Computed values

Formula; Space group; System; Method; Coherence fraction κC/(κP + κC) at 300 K from r2SCAN BTE calculations with one element's mass modified [%]; Relative weight of four-phonon processes in the scattering of heat-conducting phonons at 300 K after changing the mass of one atomic species (r2SCAN Boltzmann transport) [%]; Phonon mean free path at 50% cumulative lattice thermal conductivity at 300 K (BTE, r2SCAN, one element's mass changed) [nm]; a-axis lattice thermal conductivity κ_lat at 300 K with mass substitution on one element (r2SCAN, phonon BTE) [W/(m K)]; b-axis lattice thermal conductivity at 300 K (BTE, r2SCAN) with the atomic mass of one element changed [W/(m K)]; c-axis lattice thermal conductivity at 300 K from the Boltzmann transport equation in r2SCAN with the atomic mass of one element altered [W/(m K)]
Mg3MoN4; Pmn21; temperature: 300, mass of: Mg, mass: 65.4; Boltzmann equation in r2SCAN, with Mg's mass set to 65.4; 0.95; 3.2; 166.5; 32.67; 28.48; 33.77
tetragonal ordered In₀.₅Al₀.₅P; P-4m2; temperature: 300, mass of: Al, mass: 69.7; Boltzmann equation in r2SCAN+rVV10, with Al's mass set to 69.7; 0.15; 24.3; 449.3; 63.03; 63.03; 49.26
kyanite (Al₂SiO₅); -; temperature: 300, mass of: O, mass: 4.0; Boltzmann equation in r2SCAN, with O's mass set to 4; 1.14; 2.0; 195.7; 38.67; 43.93; 44.07
Al2(SeO4)3; R-3; temperature: 300, mass of: Se, mass: 32.1; Boltzmann equation in r2SCAN, with Se's mass set to 32.1; 31.00; 17.0; 11.4; 2.55; 2.55; 2.17
Mg2TeSe; R3m; temperature: 300, mass of: Mg, mass: 112.4; Boltzmann equation in r2SCAN+rVV10, with Mg's mass set to 112.4; 1.00; 14.0; 79.2; 7.54; 7.54; 6.73
B3 magnesium selenide; -; temperature: 300, mass of: Mg, mass: 65.4; Boltzmann equation in r2SCAN, with Mg's mass set to 65.4; 0.82; 13.5; 59.1; 17.87; 17.87; 17.87
orthorhombic ZnMg₂O₃; Immm; temperature: 300, mass of: Zn, mass: 24.3; Boltzmann equation in r2SCAN, with Zn's mass set to 24.3; 2.84; 10.8; 42.8; 32.34; 27.25; 28.95